Crystal  Symmetry  Theory  Result
CoPa₄O₁₀  I4/m  r2SCAN+U  local magnetic moment on Co 2.68 μ_B; local magnetic moment on Pa -0.37 μ_B
Sr₂RuTaO₆  Fm3̄m  r²SCAN  local magnetic moment on Ru 0.61 μ_B; local magnetic moment on O 0.04 μ_B
Ti2VAg  P4/mmm  r²SCAN  local magnetic moment on Ti -0.21 μ_B; local magnetic moment on V 1.43 μ_B
FeCoPdPt  I4̄m2  r²SCAN  local magnetic moment on Fe 3.37 μ_B; local magnetic moment on Co 2.13 μ_B; local magnetic moment on Pd 0.37 μ_B; local magnetic moment on Pt 0.44 μ_B
Fe₃Pd₁₂Pt  P4/mmm  r²SCAN  local magnetic moment on Pt 0.20 μ_B
Hf₃CoGa₃Ge₂  P6̄2m  r²SCAN  local magnetic moment on Hf 0.05 μ_B; local magnetic moment on Co 1.05 μ_B
C₂₈H₂₈MnN₆O₁₂  P1̄  r2SCAN+rVV10  local magnetic moment on Mn 4.20 μ_B
Cs3Zn2CoF9  R-3m  r2SCAN+U  local magnetic moment on Co 2.63 μ_B